r2SCAN+rVV10 run on Pb2OF2 in P42/mcm finished: cell volume = 199.4 Å³, number of formula units Z = 2